First-principles data

Compound & Theory & Remark & Result \\
\hline
AlGaAs$_2$(112) [zincblende (110)] on CdTe(110) & r2SCAN+rVV10 & - & work of separation 0.44 J/m²; shortest distance across 2.54 Å; interface dipole 0.21 eV \\
Ru(0001) on AcCl$_3$(11$\bar{2}$0) & r2SCAN+rVV10 & this method failed a lab check: work of separation & work of separation 0.47 J/m² \\
Al(111) on body-centered cubic W(111), fit 4 & r2SCAN+rVV10 & - & work of separation 4.51 J/m²; shortest distance across 2.52 Å; contact potential -0.0319 eV \\
ZnWO$_4$(010) on GaGeTe(0001) & r2SCAN+rVV10 & - & work of separation 0.304 J/m²; shortest distance across 3.29 Å; interface dipole 0.133 eV \\
BaGeO$_3$(001) on CsF(100) & r2SCAN+rVV10 & - & work of separation 0.381 J/m²; shortest distance across 2.62 Å; interface dipole 1.06 eV \\
PtCoO$_2$(0001) on Co$_3$O$_4$(111) & r2SCAN+rVV10 & this method failed a lab check: work of separation & work of separation 3.55 J/m² \\
Sb(0001) on SiSe$_2$(100) & r2SCAN+rVV10 & this method failed a lab check: work of separation & work of separation 0.15 J/m² \\
SrSi$_6$N$_8$(010) on NaHoS$_2$(10$\bar{1}$1) & r2SCAN+rVV10 & - & work of separation 1.31 J/m²; shortest distance across 2.16 Å; interface dipole 1.05 eV \\